{"formula": "ZnBeSe2", "sg": "P-4m2", "xc": "DFT-r2SCAN", "maximum polar-mode LO frequency ω_LO [cm-1]": 543}
{"formula": "tetragonal Rb2KScF6", "xc": "DFT-r2SCAN", "maximum polar-mode LO frequency ω_LO [cm-1]": 544}
{"formula": "MnF4 (manganese tetrafluoride)", "sg": "P21/c", "xc": "r2SCAN+U+rVV10 and HSE06", "maximum polar-mode LO frequency ω_LO [cm-1]": 802}
{"formula": "zircon-type europium orthovanadate", "xc": "r2SCAN and HSE06", "maximum polar-mode LO frequency ω_LO [cm-1]": 1005}